formula, space group, theory, computed band gap [eV]
Sn3Zn2O8, #186, r2SCAN, 2.09
GdLaRb2O4, #164, r2SCAN, 3.95